{"formula": "RbBiS2", "sg": "R-3m", "xc": "r²SCAN", "unit cell volume (hexagonal axes, 12 atoms) [Å³]": 346.4}
{"formula": "Tb5Tl3", "sg": "I4/mcm", "xc": "r²SCAN", "unit-cell volume [Å³]": 913.3, "number of formula units Z": 4, "volume per atom [Å³]": 28.54}